Computed values

| compound | symmetry | theory | result |
|---|---|---|---|
| PbRa₂BaF₈ | P4/mmm | PBE0-1/3+SOC | unit cell volume (Z = 1) 240.3 Å³ |
| Cu₃PdCa₄ | Pmm2 | DFT-r2SCAN | cell volume V 188.2 Å³; number of atoms in the cell 8; volume per atom 23.52 Å³ |